CoCdS₂ (#156) by r2SCAN, by a search for non-collinear orders -> net magnetic moment (non-collinear calculation) 0.00 μB per formula unit